Simulation summary

compound, space group, theory, small-sphere absorption in water over the 400–700 nm range [μm²/μm³], small-sphere absorption in water over the 700–1350 nm range [μm²/μm³]
Cu-Zn-Sn compound Cu6Zn2Sn, C2/m, r²SCAN, 18, 2.7